## Li4Be3(PO4)3Cl (space group P-43n), electrons
HSE06 with spin–orbit coupling results
Seebeck coefficient at 900 K and a carrier concentration of 1e+18 cm⁻³: -563 μV K⁻¹
Seebeck coefficient at 900 K and a carrier concentration of 1e+19 cm⁻³: -366 μV K⁻¹
Seebeck coefficient at 900 K and a carrier concentration of 1e+20 cm⁻³: -180 μV K⁻¹